* In2O6VZn [P1], for T = 600 K: r²SCAN+U size of cubic forces relative to harmonic forces in per cent for classical thermal motion 23, percentage share of four-phonon interactions in the scattering of heat-conducting phonons 14, percentage of lattice thermal conductivity from wave-like tunnelling 20
* Gd3InO6 [Cmc2_1], for T = 300 K: r²SCAN size of cubic forces relative to harmonic forces in per cent for classical thermal motion 17, percentage share of four-phonon interactions in the scattering of heat-conducting phonons 7, percentage of lattice thermal conductivity from wave-like tunnelling 9
* As2Cd [P4_12_12], for T = 600 K: r²SCAN+rVV10 size of cubic forces relative to harmonic forces in per cent for classical thermal motion 27, percentage share of four-phonon interactions in the scattering of heat-conducting phonons 21, percentage of lattice thermal conductivity from wave-like tunnelling 8
* wurtz-kesterite GeLi2Se4Zn, for T = 600 K: r²SCAN size of cubic forces relative to harmonic forces in per cent for classical thermal motion 30, percentage share of four-phonon interactions in the scattering of heat-conducting phonons 20, percentage of lattice thermal conductivity from wave-like tunnelling 8
* ordered Mg0.5Hg0.5Se [Pmn2_1], for T = 300 K: r²SCAN+rVV10 size of cubic forces relative to harmonic forces in per cent for classical thermal motion 26, percentage share of four-phonon interactions in the scattering of heat-conducting phonons 38, percentage of lattice thermal conductivity from wave-like tunnelling 14
* BaCaCuO3 [C2/m], for T = 600 K: r²SCAN size of cubic forces relative to harmonic forces in per cent for classical thermal motion 25, percentage share of four-phonon interactions in the scattering of heat-conducting phonons 10, percentage of lattice thermal conductivity from wave-like tunnelling 21
* Ba4Nb2O12Te [R3m], for T = 600 K: r²SCAN size of cubic forces relative to harmonic forces in per cent for classical thermal motion 21, percentage share of four-phonon interactions in the scattering of heat-conducting phonons 15, percentage of lattice thermal conductivity from wave-like tunnelling 39
* BrCaH [P4/nmm], for T = 300 K: r²SCAN+rVV10 size of cubic forces relative to harmonic forces in per cent for classical thermal motion 19, percentage share of four-phonon interactions in the scattering of heat-conducting phonons 7, percentage of lattice thermal conductivity from wave-like tunnelling 3
* MgCoPdO4 [Imma], at 300 K: r²SCAN+U size of cubic forces relative to harmonic forces in per cent for classical thermal motion 16, percentage share of four-phonon interactions in the scattering of heat-conducting phonons 3, percentage of lattice thermal conductivity from wave-like tunnelling 1
* BaS3Si [C2/c], for T = 600 K: r²SCAN+rVV10 size of cubic forces relative to harmonic forces in per cent for classical thermal motion 25, percentage share of four-phonon interactions in the scattering of heat-conducting phonons 15, percentage of lattice thermal conductivity from wave-like tunnelling 31
* Li2NO2P [Cmc2_1], for T = 600 K: r²SCAN size of cubic forces relative to harmonic forces in per cent for classical thermal motion 21, percentage share of four-phonon interactions in the scattering of heat-conducting phonons 11, percentage of lattice thermal conductivity from wave-like tunnelling 8
* C4Mg3O12Sr [R32], for T = 300 K: r²SCAN size of cubic forces relative to harmonic forces in per cent for classical thermal motion 13
* Na2GeTeO6 [P-31c], at 300 K: r²SCAN size of cubic forces relative to harmonic forces in per cent for classical thermal motion 13, percentage share of four-phonon interactions in the scattering of heat-conducting phonons 8, percentage of lattice thermal conductivity from wave-like tunnelling 4
* Ba2Mn2Bi2O [P63/mmc], at 300 K: r²SCAN+rVV10 size of cubic forces relative to harmonic forces in per cent for classical thermal motion 21, percentage share of four-phonon interactions in the scattering of heat-conducting phonons 12, percentage of lattice thermal conductivity from wave-like tunnelling 3
* Ag2HgSiTe4 [I-42m], for T = 300 K: r²SCAN+rVV10 size of cubic forces relative to harmonic forces in per cent for classical thermal motion 24, percentage share of four-phonon interactions in the scattering of heat-conducting phonons 38, percentage of lattice thermal conductivity from wave-like tunnelling 23
* Mg3Al14O24 [Cm], at 600 K: r²SCAN size of cubic forces relative to harmonic forces in per cent for classical thermal motion 17, percentage share of four-phonon interactions in the scattering of heat-conducting phonons 5, percentage of lattice thermal conductivity from wave-like tunnelling 17
* kagome FeSn [P6/mmm], for T = 300 K: r²SCAN size of cubic forces relative to harmonic forces in per cent for classical thermal motion 16, percentage share of four-phonon interactions in the scattering of heat-conducting phonons 8, percentage of lattice thermal conductivity from wave-like tunnelling 2
* MgScRhO4 [Imma], at 600 K: r²SCAN size of cubic forces relative to harmonic forces in per cent for classical thermal motion 22, percentage share of four-phonon interactions in the scattering of heat-conducting phonons 8, percentage of lattice thermal conductivity from wave-like tunnelling 4
* O6PdPt2Zn [Cmmm], for T = 600 K: r²SCAN size of cubic forces relative to harmonic forces in per cent for classical thermal motion 17, percentage share of four-phonon interactions in the scattering of heat-conducting phonons 18, percentage of lattice thermal conductivity from wave-like tunnelling 4
* double perovskite Ba2O6ScTa, for T = 300 K: r²SCAN size of cubic forces relative to harmonic forces in per cent for classical thermal motion 14, percentage share of four-phonon interactions in the scattering of heat-conducting phonons 8, percentage of lattice thermal conductivity from wave-like tunnelling 5
* Ge4O9Sr [P321], for T = 600 K: r²SCAN size of cubic forces relative to harmonic forces in per cent for classical thermal motion 19, percentage share of four-phonon interactions in the scattering of heat-conducting phonons 18, percentage of lattice thermal conductivity from wave-like tunnelling 55
* Cu2NiSnO4 [P2/m], at 300 K: r²SCAN+U size of cubic forces relative to harmonic forces in per cent for classical thermal motion 17, percentage share of four-phonon interactions in the scattering of heat-conducting phonons 17, percentage of lattice thermal conductivity from wave-like tunnelling 1
* MnOF [C2/m], at 300 K: r²SCAN+U size of cubic forces relative to harmonic forces in per cent for classical thermal motion 15, percentage share of four-phonon interactions in the scattering of heat-conducting phonons 12, percentage of lattice thermal conductivity from wave-like tunnelling 2
* CaSnO3 [Cmcm], at 300 K: r²SCAN size of cubic forces relative to harmonic forces in per cent for classical thermal motion 15, percentage share of four-phonon interactions in the scattering of heat-conducting phonons 6, percentage of lattice thermal conductivity from wave-like tunnelling 3
* HoO2Rb [R-3m], for T = 600 K: r²SCAN size of cubic forces relative to harmonic forces in per cent for classical thermal motion 26, percentage share of four-phonon interactions in the scattering of heat-conducting phonons 21, percentage of lattice thermal conductivity from wave-like tunnelling 6
* CuAu-ordered Ga0.5Al0.5N, for T = 600 K: r²SCAN size of cubic forces relative to harmonic forces in per cent for classical thermal motion 18, percentage share of four-phonon interactions in the scattering of heat-conducting phonons 5, percentage of lattice thermal conductivity from wave-like tunnelling 0.00
* CsF6Ga3O6Se2 [P6_3mc], for T = 300 K: r²SCAN size of cubic forces relative to harmonic forces in per cent for classical thermal motion 16, percentage share of four-phonon interactions in the scattering of heat-conducting phonons 13, percentage of lattice thermal conductivity from wave-like tunnelling 13
* CaZrS3 [Pnma], at 600 K: r²SCAN size of cubic forces relative to harmonic forces in per cent for classical thermal motion 24, percentage share of four-phonon interactions in the scattering of heat-conducting phonons 14, percentage of lattice thermal conductivity from wave-like tunnelling 27
* Mo2Ni3O11Te [C2/m], for T = 300 K: r²SCAN+U size of cubic forces relative to harmonic forces in per cent for classical thermal motion 14, percentage share of four-phonon interactions in the scattering of heat-conducting phonons 5, percentage of lattice thermal conductivity from wave-like tunnelling 8
* HgCd2Se2S [Cmc21], at 300 K: r²SCAN+rVV10 size of cubic forces relative to harmonic forces in per cent for classical thermal motion 25, percentage share of four-phonon interactions in the scattering of heat-conducting phonons 36, percentage of lattice thermal conductivity from wave-like tunnelling 11
* B2FLaO4 [Pbca], for T = 300 K: r²SCAN size of cubic forces relative to harmonic forces in per cent for classical thermal motion 13
* Sr2Cu(PO4)2 [C2/m], at 600 K: r²SCAN size of cubic forces relative to harmonic forces in per cent for classical thermal motion 20, percentage share of four-phonon interactions in the scattering of heat-conducting phonons 23, percentage of lattice thermal conductivity from wave-like tunnelling 24